Calculated properties

r²SCAN with HSE06's shift run on amorphous In53Zn47 oxide (remark: a learned potential made the glass) finished: refractive index at 633 nm = 2.164
r²SCAN with HSE06's shift run on glassy Zn34.6Al5.1Hf4.1In2.3O53.9 (remark: a learned potential made the glass) finished: refractive index at 633 nm = 1.976
r²SCAN with HSE06's shift run on amorphous In67Ga14Zn11Al8 oxide (remark: a learned potential made the glass) finished: refractive index at 633 nm = 2.064
r²SCAN with HSE06's shift run on glassy In14.8Al11.3Mg10.4Zn7O56.5 (remark: a learned potential made the glass) finished: refractive index at 633 nm = 1.892
r²SCAN with HSE06's shift run on glassy Zn16.5Ga16In10.8O56.7 (remark: a learned potential made the glass) finished: refractive index at 633 nm = 2.007
r²SCAN with HSE06's shift run on amorphous C53Si25H16N6 at 2.309 g/cm³ (remark: a learned potential made the glass; this method failed a lab check: refractive index) finished: refractive index at 633 nm = 2.782
r²SCAN with HSE06's shift run on glassy SiC:H (39 at.% Si, 26 at.% C and 35 at.% H, ρ = 1.929 g/cm³) (remark: a learned potential made the glass; this method failed a lab check: refractive index) finished: refractive index at 633 nm = 2.287
r²SCAN with HSE06's shift run on amorphous Sn72Si28 oxide (remark: a learned potential made the glass) finished: refractive index at 633 nm = 1.862
r²SCAN with HSE06's shift run on amorphous Zn37Al36Si27 oxide (remark: a learned potential made the glass) finished: refractive index at 633 nm = 1.687
r²SCAN with HSE06's shift run on glassy In23.1Zn14.1Ga5.6O57.2 (remark: a learned potential made the glass) finished: refractive index at 633 nm = 2.115
r²SCAN with HSE06's shift run on glassy SiC0.328N0.164 (ρ = 2.581 g/cm³) (remark: a learned potential made the glass; this method failed a lab check: refractive index) finished: refractive index at 633 nm = 3.478